Calculated properties

Calculations on CaSnSe$_{2}$F in P4/nmm with r2SCAN+rVV10 yield an interband imaginary permittivity ε″ at 0.5 eV of 0.00, an interband imaginary permittivity ε″ at 0.75 eV of 0.08, an interband imaginary permittivity ε″ at 1 eV of 0.24, an interband imaginary permittivity ε″ at 1.25 eV of 0.36, an interband imaginary permittivity ε″ at 1.5 eV of 1.5 and an interband imaginary permittivity ε″ at 2 eV of 1.9.
With HSE06+D3, we obtain for LaSbS$_{3}$ in P2$_{1}$/c a cell volume per atom of 23.9 Å³/atom.
Calculations on Mg$_{2}$Rh$_{2}$As in P4/mbm with r²SCAN yield a dip position in the reflection spectrum of 510 nm and a reflectance at the dip minimum of 44 %.
With r2SCAN with HSE06 band edges, we obtain for an oxygen-site vacancy (VO) in Ba$_{4}$Zr$_{3}$TiO$_{12}$ in I4mm (2a site at (0, 0, -0.0)) (remark: further charges may be stable; By its imaginary polar vibration the perfect crystal would distort at 0 K, and these numbers are for the undistorted form) a zero-phonon energy for hole capture at a centre of charge +1 of 3.80 eV, a Franck–Condon relaxation energy on hole trapping by the +1 charge state of 1.10 eV, a ⟨ħω⟩ (h⁺ capture, initial q = +1) of 76 meV, a Huang–Rhys factor (lower bound) for hole capture in the +1 charge state of 14.5, a classical NMP hole-capture barrier (initial charge state +1) of 1.65 eV and a peak emission energy E$_{em}$ for hole capture at charge +1 (if radiative) of 2.70 eV.
Calculations on K$_{2}$Cr$_{4}$O$_{13}$ in Pc with r²SCAN yield an effective electron mass in the c direction of 9.7 mₑ and an electron effective mass along b of 12 mₑ.
Calculations on Cs$_{3}$TlCe$_{2}$Te$_{6}$ in C2/m with r2SCAN+rVV10 yield a calculated band gap E$_{g}$ of 0.50 eV.
With r²SCAN, we obtain for the Tb$_{3}$Ga$_{8}$(107) surface in Immm a work function φ of 4.12 eV.
Calculations on a disordered solid solution of Cu$_{1-x}$Rh$_{x}$ (x = 0.254) in Fm$\bar{3}$m with r²SCAN yield an average Cu–Cu nearest-neighbor distance of 2.57 angstrom, an average first-neighbour Cu–Rh interatomic distance of 2.60 angstrom and an average Rh–Rh nearest-neighbor distance of 2.61 angstrom.
With r²SCAN, we obtain for Hf2NbCo in P4/mmm a formation energy of -0.13 eV/atom.
Calculations on Sc$_{5}$Sn$_{2}$Sb$_{2}$ in Cmce with r²SCAN yield a Sc–Sn nearest-neighbor distance of 2.92 angstrom and a Sc–Sb nearest-neighbor distance of 2.94 angstrom.
With r²SCAN, we obtain for Y$_{2}$Ir$_{3}$AlSi$_{4}$ in P$\bar{4}$m2 a bare conduction-electron plasma energy E$_{p}$ of 4.44 eV, a lowest principal unscreened plasma frequency of 2.57 eV, a lowest plasmon excitation energy of 19.03 eV, a quasi-static Q$_{LSPR}$ (−ε$_{1}$/ε$_{2}$) at 633 nm of 0.28, an α$_{s}$ (opaque sample) of 42 % and a daylight transmission at 10 nm thickness of 37 %.
Calculations on Ba$_{2}$Ru$_{3}$B$_{5}$ in C2 with r²SCAN (remark: metallic, and in good metals electrons carry most of the heat) yield a B/G of 2.25, a longitudinal sound velocity of 5.77 km s⁻¹, a S-wave velocity V$_{S}$ of 3.05 km s⁻¹, a mean sound velocity v$_{m}$ of 3.40 km s⁻¹, a T$_{D}$ of 409 K and a minimum lattice thermal conductivity κ$_{min}$ of 1.1 W m-1 K-1.
With r²SCAN, we obtain for Na3POSe3 in Cmc21 a V$_{zz}$ at the P nucleus of -2.49 ×10²¹ V/m², a P quadrupolar asymmetry parameter η$_{Q}$ of 0.42, a V$_{zz}$ at the O nucleus of 9.17 ×10²¹ V/m², an O quadrupolar asymmetry parameter η$_{Q}$ of 0.02, an O quadrupolar coupling magnitude of 5.68 MHz and a highest ν$_{NQR}$(O) of 1.70 MHz.
Calculations on Ca$_{2}$PoI$_{2}$ in P$\bar{3}$m1 with r2SCAN+rVV10 yield a V$_{zz}$ at the Ca nucleus of 0.114 ×10²¹ V/m², a Ca quadrupolar asymmetry parameter η$_{Q}$ of 0.00, a Ca quadrupolar coupling magnitude of 0.112 MHz, a highest ν$_{NQR}$(Ca) of 0.024 MHz, a V$_{zz}$ at the Po nucleus of 1.17 ×10²¹ V/m² and a Po quadrupolar asymmetry parameter η$_{Q}$ of 0.00.
Calculations on hcp Y in P63/mmc with r²SCAN yield a frequency of the strongest Raman-active phonon of 95 cm^-1.
With GGA-PBEsol, we obtain for Cr$_{8}$Al in I4/mmm ([001] axis strained uniaxially by -0.5%) a calculated band gap E$_{g}$ of 0.00 eV.
Calculations on CsCaInS3 in Cmcm with r2SCAN+rVV10 shifted to the HSE06 gap yield a n$_{a}$(589 nm) of 2.14, a n$_{b}$(589 nm) of 2.11 and a refractive index at 589 nm for light polarized along c of 2.19.
Calculations on Fe$_{2}$RuSi in Pmmm with r²SCAN yield an interband imaginary permittivity ε″ at 3 eV of 17 and an interband imaginary permittivity ε″ at 5 eV of 7.9.
With r2SCAN+U+rVV10, we obtain for FrMnBr3 in P63/mmc a formation energy of -1.62 eV/atom.
With r²SCAN, we obtain for Ag$_{2}$Au$_{4}$Sb in I4/mmm a plasma frequency of 6.14 eV, an rms electron group velocity at E$_{F}$ of 9.31 ×10⁵ m/s, a λ × ρ$_{0}$ of 13.3 ×10⁻¹⁶ Ω m², a lowest free-carrier plasma energy of 6.02 eV, a largest intraband plasma frequency of 6.19 eV and a resistivity scaling figure of merit ρλ for the best axis of 12.9 ×10⁻¹⁶ Ω m².
With r²SCAN, we obtain for Tm$_{3}$Pt in Pnma a plasma frequency of 1.96 eV, an rms electron group velocity at E$_{F}$ of 2.03 ×10⁵ m/s, a λ × ρ$_{0}$ of 29.0 ×10⁻¹⁶ Ω m², a lowest free-carrier plasma energy of 1.88 eV, a largest intraband plasma frequency of 2.02 eV and a resistivity scaling figure of merit ρλ for the best axis of 26.3 ×10⁻¹⁶ Ω m².
With r²SCAN, we obtain for TiNi4Rh in P6/mmm a reflectance at 450 nm of 68 %, a reflectance at 550 nm of 66 %, a reflectance at 633 nm of 66 % and a reflectance at 650 nm of 66 %.
Calculations on Fe5Ni4 in I4/mmm with r²SCAN yield a Fe–Fe nearest-neighbor distance of 2.46 angstrom and a Ni–Ni nearest-neighbor distance of 2.47 angstrom.
Calculations on AgAuZn$_{4}$ in C2/m with r²SCAN yield a dip position in the reflection spectrum of 390 nm and a reflectance at the dip minimum of 70 %.
With HSE06, we obtain for the hydrogen-vacancy pair (H$_{i}$–V$_{As}$) in cubic BAs in F$\bar{4}$3m (remark: v_As–H_i(0) can rearrange into a lower defect; v_As–H_i can rearrange into a lower defect) an ε(1+/0) − E$_{v}$ of 0.39 eV and an E$_{c}$ − ε(1+/0) of 1.44 eV.
With a learned potential, we obtain for amorphous Si68Al26Sc6 oxynitride with 35% N a density of 2.753 g/cc, a number density (ρ$_{N}$) of 80.619 atoms/nm³ and a mean coordination of the cations of 4.136.
With r2SCAN+rVV10, we obtain for C17H12ClNO in P-1 a calculated band gap E$_{g}$ of 2.65 eV.
Calculations on the (210) surface of cubic perovskite BaNbO3 in Pm-3m with r²SCAN yield a work function φ of 2.13 eV.
With r2SCAN+rVV10, we obtain for CsCuAm$_{2}$S$_{4}$ in Cmcm a magnetic moment per atom of 1.50 μ_B/atom.
Calculations on Zr5Ni4P4 in I4/m with r²SCAN yield a cell volume per atom of 14.8 Å³/atom.
Calculations on Zr$_{3}$GaO in Cmcm with r²SCAN yield a shear elastic modulus of 77.4 GPa, a Young modulus of 199 GPa, a Poisson's ratio (μ) of 0.28, a density of 7.04 g/cc, a B of 152 GPa and a universal elastic anisotropy index of 0.92.
Calculations on La$_{2}$MgAu$_{3}$Zn$_{4}$ in P$\bar{4}$m2 with r²SCAN yield a bare conduction-electron plasma energy E$_{p}$ of 5.09 eV, a lowest principal unscreened plasma frequency of 4.05 eV, a lowest plasmon excitation energy of 11.44 eV, a quasi-static Q$_{LSPR}$ (−ε$_{1}$/ε$_{2}$) at 633 nm of 0.63, an α$_{s}$ (opaque sample) of 33 % and a daylight transmission at 10 nm thickness of 34 %.